First-principles data

With PBEsol, we obtain for AuBiK2 in #63 a volume of the unit cell (16 atoms) of 551.2 Å³.

With PBEsol, we obtain for Al2As4Ga3Sb in #160 a unit-cell volume (hexagonal axes) of 716.2 Å³ and a number of formula units Z of 3.

With r²SCAN, we obtain for AuCoSn4 in #123 a cell volume (Z = 1) of 132.9 Å³.

With PBE, we obtain for Mn2NaNiO6 in #8 a unit-cell volume (Z = 2) of 245.8 Å³ and a volume per atom of 12.29 Å³.

Calculations on HoNiSn4 in #65 with PBE yield a conventional cell volume of 564.2 Å³ and a number of atoms in the cell of 24.

With MACE-MPA-0 (machine-learned potential), we obtain for alpha-MoB2 in P6/mmm a conventional cell volume of 26.36 Å³ and a number of formula units Z of 1.

Calculations on NbTa2Te6 in #8 with PBE yield a unit cell volume of 493.1 Å³ and a number of atoms in the cell of 18.

With vdW-DF-cx, we obtain for magnesium alanate in #3 a volume of the conventional unit cell (Z = 1) of 102.0 Å³.

Calculations on InPt5 in #10 with HSE06 yield a unit-cell volume (6 atoms) of 94.66 Å³ and a volume per atom of 15.78 Å³.

Calculations on AcF6Rh in #148 with r²SCAN yield a unit cell volume (hexagonal axes, 24 atoms) of 306.7 Å³.

Calculations on O12Ru4Zn3 in #204 with r²SCAN yield a conventional cell volume (38 atoms) of 410.8 Å³.

Calculations on FeNi2Pd6 in #69 with PET-OMat-S (machine-learned potential) yield a unit cell volume of 504.1 Å³ and a number of atoms in the cell of 36.